Computed values

Task: estimate the r2SCAN+SOC result for cubic RuCoNb6 [Pm-3].
Answer: magnetic anisotropy constant K 0.087 MJ/m³ and magnetocrystalline anisotropy (MCA) 0.072 meV per magnetic atom

Task: estimate the r2SCAN with HSE06 band edges result for N_Se in orthorhombic ZnMg2Se2S [Cmc21] (remark: further charges may be stable).
Answer: trap level E_t − E_v (1-/0) 0.89 eV and trap depth E_c − E_t (1-/0) 2.65 eV

Q: What does r2SCAN+rVV10 give for amorphous 76ZnO·24MgO (remark: a learned potential made the glass)?
A: The average Born dynamical charge of magnesium is 1.97 e, the average Born dynamical charge of oxygen is -2.00 e and the average Born dynamical charge of zinc is 2.01 e.

Task: estimate the DFT-PBEsol result for cubic AuRbCsI [F-43m].
Answer: softest optical mode frequency at q = 0 (negative if unstable) 37.25 cm⁻¹, orientationally averaged electronic relative permittivity ε_r,∞ 4.206, long-wavelength refractive index n_∞ averaged over polarisation directions 2.051 and Δn (n_e − n_o) 0.000

Task: estimate the DFT (r2SCAN) result for orthorhombic Al5Ru6Fe [Immm].
Answer: V_zz(Fe) 0.26 ×10²¹ V/m² and asymmetry parameter of the electric field gradient at Fe 0.59

Task: estimate the r2SCAN+rVV10 shifted to the HSE06 gap result for CsCaErCl6 [P312] (remark: 4f levels left out).
Answer: energy at which direct absorption first reaches 1 per micrometre 7.17 eV, calculated absorption onset relative to the band gap 0.06 eV, energy at which direct absorption first reaches 10 per micrometre 7.28 eV, coefficient of direct absorption for 589 nm light 0.00 per μm and ideal PCE at 0.5 μm absorber thickness (direct transitions only) 0.0 %

Task: estimate the DFT (r2SCAN) result for rhombohedral Hf8SiC3 [R-3m].
Answer: mean atomic volume 17.8 Å³/atom

Task: estimate the r2SCAN+rVV10 with HSE06 band edges result for N_S in tetragonal DyCsS4 [P4/nbm] (remark: further charges may be stable).
Answer: PL band width W(300 K) for electron capture by the 0 state 0.40 eV